Computed values

r2SCAN+rVV10 gives La2VTe5 (lanthanum vanadium telluride) [P1, triclinic] a total magnetic moment of 0.00 μB/formula unit.

r2SCAN+rVV10 gives PdLiH2F8 [P-1, triclinic] a total magnetic moment of 1.00 μB/formula unit.

LDA predicts that NiC2N2SeS [Cm, monoclinic] (remark: another spin order may be lower) has a total magnetic moment of 2.00 μB/formula unit.

r2SCAN predicts that hexagonal K2GeF6 [P63mc, hexagonal] has a total magnetic moment of 0.00 μB/formula unit.

r2SCAN+U gives Sr3Co2RuO9 (strontium cobalt ruthenium oxide) [C2, monoclinic] (remark: the magnetic order is undecided) a total magnetic moment of 0.00 μB/formula unit.

r2SCAN gives WRbOBr4 [C2/m, monoclinic] a total magnetic moment of 0.00 μB/formula unit.

r2SCAN predicts that Sc3SeS3 [Cc, monoclinic] has a total magnetic moment of 0.00 μB/formula unit.

r2SCAN+rVV10 predicts that Tl4CaCl6 [R-3c] has a total magnetic moment of 0.00 μB/formula unit.

r2SCAN+rVV10 predicts that ZrCoGe2 (zirconium cobalt germanide) [Cmcm, orthorhombic] has a total magnetic moment of 0.00 μB/formula unit.

r2SCAN+rVV10 predicts that HgTe4 (mercury telluride) [P3121, trigonal] has a total magnetic moment of 0.00 μB/formula unit.

r2SCAN predicts that Nb6SiC3 [P21/m] has a total magnetic moment of 0.00 μB/formula unit.

r2SCAN gives Fe4Al3Si [P4/mmm] a total magnetic moment of 0.00 μB/formula unit.